Simulation summary

Q: What does r2SCAN give for Sm4SnS2 (space group Cmcm)?
A: The G is 37 GPa and the Young's modulus (Y) is 94 GPa.

Experimentally, KMnO4 (Pnma) has a density of 2.7 g/cm³ (293 to 298 K).
Q: What does r2SCAN give for permanganate of potash (space group Pnma, no. 62)?
A: The G is 7.0 GPa, the Young's modulus (Y) is 18.8 GPa, the transverse contraction ratio is 0.35, the density ρ is 2.79 g/cm³, the modulus of hydrostatic compression is 20.6 GPa and the universal elastic anisotropy (A_U) is 4.0.

Q: What does r2SCAN give for ZnGa2SiAs4 (space group I-42m, no. 121)?
A: The G is 48 GPa and the Young's modulus (Y) is 119 GPa.

Q: What does r2SCAN give for YPt4In4 (space group P6_3/mmc, no. 194)?
A: The G is 46.2 GPa, the Young's modulus (Y) is 124 GPa, the transverse contraction ratio is 0.34, the density ρ is 12.2 g/cm³, the modulus of hydrostatic compression is 132 GPa and the universal elastic anisotropy (A_U) is 0.20.

Q: What does r2SCAN give for TiTa3 (space group P4/mmm, no. 123)?
A: The G is 51.5 GPa, the Young's modulus (Y) is 140 GPa, the transverse contraction ratio is 0.36, the density ρ is 13.7 g/cm³, the modulus of hydrostatic compression is 166 GPa and the universal elastic anisotropy (A_U) is 0.29.

Q: What does r²SCAN+U give for Fe21O23 (space group P1, no. 1)?
A: The G is 65.3 GPa, the Young's modulus (Y) is 173 GPa, the transverse contraction ratio is 0.32, the density ρ is 5.56 g/cm³, the modulus of hydrostatic compression is 161 GPa and the universal elastic anisotropy (A_U) is 0.06.

Q: What does r2SCAN give for Hf2MnCoIr2Al2 (space group P-4m2, no. 115)?
A: The G is 77.5 GPa, the Young's modulus (Y) is 203 GPa, the transverse contraction ratio is 0.31, the density ρ is 12.3 g/cm³, the modulus of hydrostatic compression is 175 GPa and the universal elastic anisotropy (A_U) is 1.1.

Q: What does r2SCAN give for BaCa2Al (space group P4mm, no. 99)?
A: The G is 11.6 GPa, the Young's modulus (Y) is 29.1 GPa, the transverse contraction ratio is 0.26, the density ρ is 2.60 g/cm³, the modulus of hydrostatic compression is 19.8 GPa and the universal elastic anisotropy (A_U) is 1.8.

Task: estimate the r2SCAN result for Pd19Tl5 (space group Pmmm).
Answer: G 39 GPa and Young's modulus (Y) 107 GPa

Q: What does r2SCAN give for La4AgSiN (space group Cmcm, no. 63)?
A: The G is 25.2 GPa, the Young's modulus (Y) is 66.7 GPa, the transverse contraction ratio is 0.32, the density ρ is 6.02 g/cm³, the modulus of hydrostatic compression is 63.4 GPa and the universal elastic anisotropy (A_U) is 0.91.

Q: What does r2SCAN give for SrTaON2 (space group C2/m, no. 12)?
A: The G is 49.0 GPa, the Young's modulus (Y) is 130 GPa, the transverse contraction ratio is 0.33, the density ρ is 6.52 g/cm³, the modulus of hydrostatic compression is 122 GPa and the universal elastic anisotropy (A_U) is 0.50.

Task: estimate the r2SCAN result for Hf3O3N2 (space group Cmc2_1, no. 36).
Answer: G 79.7 GPa, Young's modulus (Y) 210 GPa, transverse contraction ratio 0.32, density ρ 9.07 g/cm³, modulus of hydrostatic compression 192 GPa and universal elastic anisotropy (A_U) 0.74

Q: What does r2SCAN give for MnHf2S4 (space group C2/m)?
A: The G is 46.5 GPa, the Young's modulus (Y) is 116 GPa, the transverse contraction ratio is 0.25, the density ρ is 6.67 g/cm³, the modulus of hydrostatic compression is 75.3 GPa and the universal elastic anisotropy (A_U) is 0.34.

In the lab, DyFeO3 (Pnma) shows a density of 7.82 g/cm³ (perovskite, from unit-cell volume).
Task: estimate the r²SCAN+U result for dysprosium ferrite (space group Pnma, no. 62).
Answer: G 91.9 GPa, Young's modulus (Y) 239 GPa, transverse contraction ratio 0.30, density ρ 7.87 g/cm³, modulus of hydrostatic compression 197 GPa and universal elastic anisotropy (A_U) 0.12

Q: What does r2SCAN give for iridium diphosphide (space group Fdd2, no. 43)?
A: The G is 140 GPa and the Young's modulus (Y) is 343 GPa.

Task: estimate the r2SCAN result for Co5Ni4Pt4 (space group I4/m).
Answer: G 94.0 GPa, Young's modulus (Y) 248 GPa, transverse contraction ratio 0.32, density ρ 13.6 g/cm³, modulus of hydrostatic compression 226 GPa and universal elastic anisotropy (A_U) 0.98

Q: What does r2SCAN give for antiperovskite Y3AlC?
A: The G is 69.5 GPa, the Young's modulus (Y) is 163 GPa, the transverse contraction ratio is 0.17, the density ρ is 4.35 g/cm³, the modulus of hydrostatic compression is 83.6 GPa and the universal elastic anisotropy (A_U) is 0.02.

Q: What does r2SCAN give for Ti3CuGa2 (space group Cmmm)?
A: The G is 66.3 GPa, the Young's modulus (Y) is 169 GPa, the transverse contraction ratio is 0.28, the density ρ is 6.31 g/cm³, the modulus of hydrostatic compression is 126 GPa and the universal elastic anisotropy (A_U) is 1.5.

Task: estimate the r2SCAN result for Mg2Co3Ga (space group R-3m, no. 166).
Answer: G 68.6 GPa, Young's modulus (Y) 172 GPa, transverse contraction ratio 0.26, density ρ 5.86 g/cm³, modulus of hydrostatic compression 117 GPa and universal elastic anisotropy (A_U) 0.32

Task: estimate the r2SCAN result for La2Ni4GaSi3 (space group P-4m2, no. 115).
Answer: G 51.7 GPa, Young's modulus (Y) 136 GPa, transverse contraction ratio 0.32, density ρ 6.76 g/cm³, modulus of hydrostatic compression 126 GPa and universal elastic anisotropy (A_U) 0.89

Q: What does r2SCAN give for Fe3Ga2 (space group C2/m, no. 12)?
A: The G is 51 GPa and the Young's modulus (Y) is 137 GPa.

Q: What does r2SCAN give for Ca4MgAu5 (space group P4/mmm, no. 123)?
A: The G is 22.2 GPa, the Young's modulus (Y) is 59.2 GPa, the transverse contraction ratio is 0.34, the density ρ is 8.72 g/cm³, the modulus of hydrostatic compression is 60.5 GPa and the universal elastic anisotropy (A_U) is 0.15.

Q: What does r2SCAN give for Y2NiRh2Si3 (space group Amm2, no. 38)?
A: The G is 81.1 GPa, the Young's modulus (Y) is 206 GPa, the transverse contraction ratio is 0.27, the density ρ is 6.47 g/cm³, the modulus of hydrostatic compression is 147 GPa and the universal elastic anisotropy (A_U) is 0.12.

Q: What does r2SCAN give for SrCu2Al3 (space group P6/mmm)?
A: The G is 61.8 GPa, the Young's modulus (Y) is 149 GPa, the transverse contraction ratio is 0.20, the density ρ is 4.57 g/cm³, the modulus of hydrostatic compression is 82.7 GPa and the universal elastic anisotropy (A_U) is 0.07.

Q: What does r²SCAN+U give for Ni5Nb3O12 (space group R3, no. 146)?
A: The G is 77 GPa and the Young's modulus (Y) is 204 GPa.

Q: What does r2SCAN give for Ni4Pd3Pt2 (space group C2/m, no. 12)?
A: The G is 77.1 GPa, the Young's modulus (Y) is 204 GPa, the transverse contraction ratio is 0.32, the density ρ is 13.1 g/cm³, the modulus of hydrostatic compression is 194 GPa and the universal elastic anisotropy (A_U) is 0.76.

Task: estimate the r²SCAN+rVV10 result for Mg2Zn3SeS4 (space group I-4m2).
Answer: G 26 GPa and Young's modulus (Y) 70 GPa

Q: What does r2SCAN give for Th2Au (space group I4/mcm, no. 140)?
A: The G is 24.5 GPa, the Young's modulus (Y) is 66.9 GPa, the transverse contraction ratio is 0.37, the density ρ is 13.1 g/cm³, the modulus of hydrostatic compression is 81.9 GPa and the universal elastic anisotropy (A_U) is 0.76.

Task: estimate the r2SCAN result for Ca2BiAlO6 (space group P2_1/c, no. 14).
Answer: G 87.1 GPa, Young's modulus (Y) 221 GPa, transverse contraction ratio 0.27, density ρ 5.84 g/cm³, modulus of hydrostatic compression 160 GPa and universal elastic anisotropy (A_U) 0.14

Q: What does r2SCAN give for Ba6PtAu2Zn (space group R3)?
A: The G is 8.3 GPa, the Young's modulus (Y) is 21.7 GPa, the transverse contraction ratio is 0.31, the density ρ is 5.59 g/cm³, the modulus of hydrostatic compression is 19.1 GPa and the universal elastic anisotropy (A_U) is 0.47.

Task: estimate the r²SCAN+rVV10 result for cobaltous bromide (space group P-3m1, no. 164).
Answer: G 14 GPa and Young's modulus (Y) 35 GPa

Task: estimate the r2SCAN result for Sr5Co2N4 (space group P4/ncc, no. 130).
Answer: G 28.4 GPa, Young's modulus (Y) 73.2 GPa, transverse contraction ratio 0.29, density ρ 4.39 g/cm³, modulus of hydrostatic compression 58.0 GPa and universal elastic anisotropy (A_U) 0.07